| compound | space group | method | unit cell volume (4 atoms) [Å³] |
|---|---|---|---|
| L12 Ag3Au | Pm-3m | MACE-MPA-0 (machine-learned potential) | 71.85 |